Calculated properties

LDA run on AsBiSr (space group Cmcm, orthorhombic) finished: electronic DOS in a window of about ±0.2 eV centered on the Fermi energy = 0.375 states/eV per atom
r²SCAN run on Ga₃Ni₅ (space group Pbam, orthorhombic) finished: lightness in the CIE L*a*b* color space = 81, CIE 1976 a* coordinate = 1, CIE b* = 11, CIE 1976 a,b chroma = 11
r2SCAN+rVV10 run on α-W(100)/vacancy-ordered double perovskite Cs₂ZrCl₆(100) finished: smallest cross-interface atomic separation = 2.73 Å, interface dipole = 1.72 eV
r²SCAN run on CGaHf₃ (space group Cmcm, orthorhombic) finished: volume = 17 Å3/atom
PBEsol run on L21 AlPd₂Ti, Hf-for-Ti substitution, 1 in 8 finished: electronic DOS in a window of about ±0.4 eV centered on the Fermi energy = 0.721 states/eV per atom
r²SCAN run on AlBa₂CuZn₆ (space group R-3m, rhombohedral) finished: small-sphere absorption in water over the 400–700 nm range = 18 μm²/μm³, small-sphere absorption in water over the 700–1350 nm range = 4.6 μm²/μm³
GW (G0W0 from r2SCAN) run on CdI2-type HfS₂, at 1 GPa finished: computed lowest direct bandgap = 2.999 eV
r²SCAN run on InSc₂Zn₅ (space group Cmcm, orthorhombic) finished: average volume of scandium atoms by Bader partitioning = 12.8 Å^3, average volume of zinc atoms by Bader partitioning = 17.6 Å^3, average volume of indium atoms by Bader partitioning = 28.9 Å^3
r2SCAN+rVV10 run on Ba₂NRhSb (space group P4/mmm, tetragonal) finished: mean ε2 over 800–2500 nm (interband only, no Drude term) = 11
r2SCAN+rVV10 with HSE06 band edges run on trigonal Mg₃Sb₂(10-11)/cubic ScNiBi(100) stack finished: valence band offset (Mg₃Sb₂ relative to ScNiBi) = -0.68 eV, conduction band offset (Mg₃Sb₂ relative to ScNiBi) = -0.37 eV
r²SCAN run on Al₅Ni₃Pt₂ (101) surface (space group P4/mmm, tetragonal), 8.7 Å film finished: avg. NN distance rNN = 2.453 Å, slab thickness between the outermost nuclei = 8.184 Å, smallest interatomic separation = 2.360 Å
N12-SX run on CdS₃SeZn₃ (010) surface (space group Cm, monoclinic), 3.9 Å film finished: surface ionization energy = 6.7 eV